DFT results

mBEEF gives a Co_Ru center in Mg3Ru2Ga3 [P-62m] (1 in every 6 substituted) (remark: doubtful: it includes the strain energy of another functional's geometry) a substitutional energy of 0.6 eV.
rVV10 gives Pb substituting for Ba in Ba2Sc2O5 [Pbam] (1 in 8) (remark: doubtful: it includes the strain energy of another functional's geometry) a substitutional energy of 3.8 eV.
HSE06+D3(BJ) gives a Se_Te center (site 1 of 2) in ordered SnS1.5Te0.5 [P1] (1 in every 4 substituted) a substitutional energy of -0.6 eV.
DFT-HSE06 gives Mn substituting for Ru in RuIr2Cu2Al4 [C2] (1 in 4) a substitutional energy of -0.3 eV.
DFT-r2SCAN predicts that a Sn_Nb center (3-fold site) in Nb2CuCS2 [P3m1] (1 in every 8 substituted) has a substitutional energy of 5.0 eV.
DFT-HSE06 gives a Mg_Si center in zircon-type ZrSiO4 (1 in every 6 substituted) (remark: doubtful: it includes the strain energy of another functional's geometry) a substitutional energy of 8.7 eV.
PET-OMAD-S (machine-learned potential) gives a Se_P center (next to 6 Rh and 3 Ti) in TiRhP [P31m] (1 in every 9 substituted) a substitutional energy of 1.5 eV.
DFT-r2SCAN gives a Sb_Pb center in scrutinyite (PbO2) (1 in every 8 substituted) (remark: doubtful) a substitutional energy of -2.6 eV.
rev-vdW-DF2 predicts that a Zn_Sn center in IrSn2 [Fm-3m] (1 in every 16 substituted) (remark: doubtful: it includes the strain energy of another functional's geometry) has a substitutional energy of 0.4 eV.